Formula	Space group	Theory	Remark	Result
C16 Ca1 La3 Y4	I4mm, No. 107	r²SCAN	-	volume of the unit cell 738.2 Å³; number of atoms in the cell 48
Sr2CaAu	Pnma	SevenNet-0 (machine-learned potential)	-	volume of the unit cell 616.1 Å³; number of formula units Z 4
Mg1 Mn2 O3	C2/m, No. 12	r²SCAN	-	volume of the unit cell (24 atoms) 250.3 Å³
Ba3 Co1 N3	P6₃/m, No. 176	PBEsol	-	volume of the unit cell (14 atoms) 294.7 Å³
P1 Pt1 Sr1	P6̄m2, No. 187	mBEEF	-	volume of the unit cell (3 atoms) 65.94 Å³
SbAsTe3	P-3m1	optB86b-vdW	-	volume of the unit cell 307.9 Å³; number of atoms in the cell 10; volume per atom 30.79 Å³
Ba1 Bi1 F6	P1, No. 1	r2SCAN+rVV10	-	volume of the unit cell (16 atoms) 232.3 Å³
Mg7Si4O14(OH)2	C2	PBEsol, at 300 K with vibrations, on the crystal relaxed again in that	-	volume of the unit cell 549.8 Å³; number of atoms in the cell 58; volume per atom 9.480 Å³
S1 Se3 W2	P3m1, No. 156	PBE+D3(BJ)	-	volume of the unit cell 115.3 Å³; number of atoms in the cell 6
titanium disilicide (TiSi₂)	Immm, No. 71	PET-OMAD-S (machine-learned potential)	-	volume of the unit cell (Z = 2) 82.78 Å³; volume per atom 13.80 Å³
zircon-type titanium orthosilicate	-	WC	-	volume of the unit cell 233.2 Å³; number of atoms in the cell 24; volume per atom 9.716 Å³
Ge1 N8 Sn3 Zn4	P1, No. 1	HSE12s	-	volume of the unit cell 204.7 Å³; number of atoms in the cell 16
P12 Zr1	Fm3̄m, No. 225	HISS	-	volume of the unit cell 974.0 Å³; number of atoms in the cell 52; volume per atom 18.73 Å³
fcc gold	-	AM05	-	volume of the unit cell (4 atoms) 67.94 Å³; volume per atom 16.99 Å³
Ag2Al2STeSe2	C2	PET-OMAD-S (machine-learned potential)	-	volume of the unit cell 391.7 Å³; number of atoms in the cell 16; volume per atom 24.48 Å³
calcium monosilicide (CaSi)	P6₃/mmc, No. 194	MACE-MPA-0 (machine-learned potential)	-	volume of the unit cell 99.80 Å³; number of formula units Z 2
Ca1 In1 Zn1	P6₃/mmc, No. 194	r²SCAN	-	volume of the unit cell 142.4 Å³; number of atoms in the cell 6; volume per atom 23.73 Å³
As16 Be7 Pb1 Sn8	I4̄, No. 82	r2SCANh	-	volume of the unit cell 1488 Å³; number of formula units Z 2; volume per atom 23.25 Å³
Zn4HgSeTe4	Cm	PBEsol	-	volume of the unit cell 558.9 Å³; number of formula units Z 2; volume per atom 27.94 Å³
N5 Nb1 V4	R3̄m, No. 166	GFN1-xTB (tight binding)	-	volume of the unit cell (hexagonal axes) 239.2 Å³; number of formula units Z 3
In1 S2 Y1	R3̄m, No. 166	LDA	-	volume of the unit cell (hexagonal axes) 283.8 Å³; number of atoms in the cell 12
La4N2O3	P-6m2	PET-OMat-S (machine-learned potential)	-	volume of the unit cell 164.8 Å³; number of formula units Z 1
Al4 Co5	I4/mmm, No. 139	HSE12s	doubtful	volume of the unit cell 237.3 Å³; number of formula units Z 2
Ni1 Ru1	P4/mmm, No. 123	r²SCAN	-	volume of the unit cell 24.08 Å³; number of formula units Z 1
Au1 O6 Sc3	P1̄, No. 2	HSE06	-	volume of the unit cell (10 atoms) 114.1 Å³
wurtzite ZnSe	P63mc	LAK	-	volume of the unit cell 95.24 Å³; number of atoms in the cell 4; volume per atom 23.81 Å³
La5 O12 Pt2	C2/m, No. 12	r2SCAN+rVV10	-	volume of the unit cell 581.8 Å³; number of formula units Z 2
indium(I) bromide (InBr)	Cmcm, No. 63	revTPSS	-	volume of the unit cell (Z = 4) 248.6 Å³
corundum-type Ti2O3	R-3c	PET-OMat-S (machine-learned potential)	-	volume of the unit cell (hexagonal axes, Z = 6) 317.6 Å³
La1 O8 Ta2 Y1	I4̄, No. 82	HSE06	-	volume of the unit cell 316.7 Å³; number of formula units Z 2
Al4 Nb2 Tm1	I4/mmm, No. 139	r2SCAN+rVV10	-	volume of the unit cell 254.4 Å³; number of formula units Z 2
Bi1 P1 Sn1 Zn1	Pmm2, No. 25	MACE-MPA-0 (machine-learned potential)	-	volume of the unit cell 114.5 Å³; number of formula units Z 1; volume per atom 28.62 Å³